Computed values

Within HSE06, Ga2S2Te (I41md) (-0.5% uniaxial strain along [100]) is found to have a cell length c of 10.28 Å and a crystallographic density D_x of 4.214 g/cm^3.
H6O2ICl (R3m) (-2% biaxial strain in the (0001) plane) was studied in HSE06+D3 (remark: doubtful: two programs disagree under rVV10), where its cell length c equals 21.11 Å.